r2SCAN meta-GGA run on orthorhombic La2NiAu (Pmc21) finished: free-carrier plasma energy without interband screening = 3.07 eV, lowest principal unscreened plasma frequency = 2.94 eV, first (lowest) plasmon energy = 11.38 eV, localized surface plasmon resonance quality factor −ε_1/ε_2 at 633 nm = 0.34, fraction of incident sunlight absorbed by an opaque specimen = 40 %, visible light transmission (VLT) through a 10 nm film = 28 %
r²SCAN+rVV10 run on tetragonal Bi (bismuth) (I4/mmm) finished: free-carrier plasma energy without interband screening = 9.01 eV, lowest principal unscreened plasma frequency = 5.04 eV, first (lowest) plasmon energy = 5.51 eV, localized surface plasmon resonance quality factor −ε_1/ε_2 at 633 nm = 1.8, fraction of incident sunlight absorbed by an opaque specimen = 19 %
r2SCAN meta-GGA run on Pt4Cu3Ga (P4/mmm) finished: free-carrier plasma energy without interband screening = 5.30 eV, first (lowest) plasmon energy = 18.66 eV, localized surface plasmon resonance quality factor −ε_1/ε_2 at 633 nm = 0.42, fraction of incident sunlight absorbed by an opaque specimen = 38 %, visible light transmission (VLT) through a 10 nm film = 25 %, width of the photon-energy range with hyperbolic dispersion = 0.00 eV
r2SCAN meta-GGA run on orthorhombic Sr2Pd2In (Fdd2) finished: free-carrier plasma energy without interband screening = 2.27 eV, lowest principal unscreened plasma frequency = 1.73 eV, first (lowest) plasmon energy = 6.96 eV, localized surface plasmon resonance quality factor −ε_1/ε_2 at 633 nm = 0.66, fraction of incident sunlight absorbed by an opaque specimen = 39 %, visible light transmission (VLT) through a 10 nm film = 41 %